DFT results

formula & symmetry & theory & result \\
\hline
Ga2 Mg1 O4 & R3m & MACE-MPA-0 (machine-learned potential) & cell volume V (hexagonal axes, Z = 6) 447.1 Å³; volume per atom 10.65 Å³ \\
Bi1 Cs4 Dy3 S8 & R$\bar{3}$m & DFT (r2SCAN) & cell volume V (hexagonal axes) 1414 Å³; number of formula units Z 3; volume per atom 29.46 Å³ \\
Al5 Rh1 & Pmma & DFT (r2SCAN) & cell volume V 196.9 Å³; number of atoms in the cell 12; volume per atom 16.41 Å³ \\
Ag2 Nb1 Ta3 W2 & Pmm2 & DFT (PBEsol) & cell volume V 135.7 Å³; number of formula units Z 1; volume per atom 16.97 Å³ \\
Ag1 F2 Na1 & Pmmn & DFT (r2SCAN) & cell volume V (Z = 2) 106.4 Å³ \\
elpasolite Cs$_2$NaBiCl$_6$ & - & r2SCAN+rVV10 & cell volume V (40 atoms) 1248 Å³; volume per atom 31.21 Å³ \\
ilmenite-type CaPbO$_3$ & - & DFT (PBEsol) & cell volume V (hexagonal axes) 431.1 Å³; number of formula units Z 6; volume per atom 14.37 Å³ \\
Au1 Cs1 K1 Pb3 Rb1 Sn1 & P2$_1$/m & r2SCAN+rVV10 & cell volume V (Z = 2) 624.6 Å³ \\
Al4 Nb1 Ru5 & P4/mmm & DFT (r2SCAN) & cell volume V 138.5 Å³; number of formula units Z 1 \\
MoSi2-type Zr2Pd & I4/mmm & DFT (PBEsol) & cell volume V 116.5 Å³; number of formula units Z 2 \\
Ag1 Ga2 Li1 S4 & I$\bar{4}$2m & SevenNet-l3i5 (machine-learned potential) & cell volume V 337.4 Å³; number of atoms in the cell 16 \\
InAlBi2 & P4/nmm & r2SCAN+rVV10 & cell volume V 236.2 Å³; number of formula units Z 2; volume per atom 29.53 Å³ \\